Computed values

optB88-vdW gives a (100) slab of FeZr2Si2 [P4/mbm] (film thickness 6.1 Å) a calculated band gap of 0.0 eV. r2SCAN+SOC predicts that holes in YAlTiO5 [Pbam] (remark: The holes are so heavy that they may hop rather than move in bands, which the calculation assumes) has a Seebeck coefficient at 900 K (doping 1e+18 per cm³) of 867 μV/K, a Seebeck coefficient at 900 K (doping 1e+19 per cm³) of 669 μV/K, a Seebeck coefficient at 900 K (doping 1e+20 per cm³) of 471 μV/K and a Seebeck coefficient at 900 K (doping 1e+21 per cm³) of 274 μV/K. r2SCAN+SOC predicts that VRhAs [P-62m] has a magnetic anisotropy constant of 0.24 MJ/m³ and a magnetic anisotropy energy of 0.066 meV per magnetic atom. r²SCAN gives a (100) slab of RhNi4Nb [F-43m] (terminated by a half-occupied layer of Rh, with 2 Ni beneath) a moment within spheres of topmost atoms (Rh) of 0.46 μB and a moment within spheres of topmost atoms (Ni) of 0.65 μB. r²SCAN predicts that MgO [Ibam] has an elastic constant (C11) of 151 GPa, an elastic constant (C12) of 125 GPa, an elastic constant (C13) of 67.7 GPa, an elastic constant (C22) of 207 GPa, an elastic constant (C23) of 83.0 GPa and an elastic constant (C33) of 276 GPa. r²SCAN predicts that Cu2HgSiTe2S2 [C2] (temperature: 600, carriers: electrons, doping: 19) has a calculated band gap with spin-orbit coupling of 0.40 eV. HSE06 gives ZnTiN2 [P3m1] a magnetic moment of 0.0 μB/atom. r²SCAN predicts that Ga4RuNi3La2 [P-4m2] has an interband ε2 (0.5 eV) of 65, an interband ε2 (0.75 eV) of 55, an interband ε2 (1 eV) of 47, an interband ε2 (1.25 eV) of 33, an interband ε2 (1.5 eV) of 26 and an interband ε2 (2 eV) of 20. r²SCAN gives Ir2FeMn3 [Amm2] a magnetic moment of 0.0 μB/atom. r²SCAN gives hexagonal YSi2 (+3.6% [1-100] uniaxial strain) a lowest optical phonon at the zone centre (negative if imaginary) of 132.6 cm⁻¹. r²SCAN predicts that Pu3LiK2O12 [R-3m] has an effective density of valence states at 300 K of 2e+20 per cm³, a distance to the next valence band of its spin of 0.03 eV and a distance to the valence top of the other spin of 0.09 eV. HSE06 gives CaY2S3 [Immm] a calculated band gap of 0.0 eV.